Calculated properties

Within r²SCAN, hexagonal AcGe2 (No. 191) is found to have a B_0 of 62 GPa.